With r2SCAN, we obtain for V2Ru3Ge2 (space group No. 160) a C11 of 375 GPa, a C12 of 168 GPa, a C13 of 153 GPa, a C33 of 366 GPa, a C44 of 81.7 GPa and a C14 of -7.1 GPa.
With r2SCAN, we obtain for Zr2S3 (space group No. 11) a C46 of 13.0 GPa.